Calculated properties

We ran Boltzmann equation in PBEsol on orthorhombic InS (temperature: 300) and found that its average phonon thermal conductivity at 300 K from Boltzmann transport with the PBEsol functional is 4.36 W/(m·K), its smallest principal value of the PBEsol BTE lattice thermal conductivity tensor at 300 K is 2.50 W/(m·K), its ratio of κ<sub>ph</sub> in the most conductive direction to that in the least conductive (300 K, Boltzmann equation, PBEsol) is 2.55, its mean relative phonon linewidth at 300 K (BTE, PBEsol) is 2.22 % and its fraction of lattice thermal conductivity due to wave-like tunneling at 300 K from the Boltzmann transport equation with PBEsol is 2.34 %.